{"formula": "Ho5Ga3", "sg": "P63/mcm", "xc": "r²SCAN", "ΔE_f [eV/atom]": -0.58}
{"formula": "ordered Cs₀.₅Na₀.₅Cl", "sg": "No. 129", "xc": "HSE", "ΔE_f [eV/atom]": -1.97}
{"formula": "tetratitanium heptaoxide (Ti₄O₇)", "sg": "No. 1", "xc": "r2SCAN+U", "ΔE_f [eV/atom]": -3.24, "experimental value": "Ti4O7 (P-1): formation enthalpy -3404.5 kJ/mol (single crystal, 298.15 K, 3rd law equilibria)"}
{"formula": "CuGaCl4", "sg": "Pna21", "xc": "r²SCAN", "ΔE_f [eV/atom]": -1.11}
{"formula": "SrPdBi2", "sg": "P4/nmm", "xc": "r2SCAN+rVV10", "ΔE_f [eV/atom]": -0.64}
{"formula": "Ta4V2FeCo", "sg": "P4/mmm", "xc": "SevenNet-0 (machine-learned potential)", "ΔE_f [eV/atom]": -0.17}
{"formula": "Ba₄Ga₄SnSe₁₂", "sg": "No. 114", "xc": "HSE", "ΔE_f [eV/atom]": -1.35}
{"formula": "GaV4S8", "sg": "F-43m", "xc": "revPBE+D3", "ΔE_f [eV/atom]": -0.99}
{"formula": "Li₂LaYCu₄P₄", "sg": "No. 164", "case": "m/n superlattice, m = 1, n = 1", "xc": "GGA-PBEsol", "ΔE_f [eV/atom]": -0.86}
{"formula": "antiperovskite Tm₃InN", "xc": "r²SCAN", "ΔE_f [eV/atom]": -1.22}
{"formula": "CaAuSb", "sg": "P63/mmc", "xc": "r²SCAN", "ΔE_f [eV/atom]": -0.92}
{"formula": "CaPt₂ZnSi₂", "sg": "No. 164", "xc": "r²SCAN", "ΔE_f [eV/atom]": -0.78}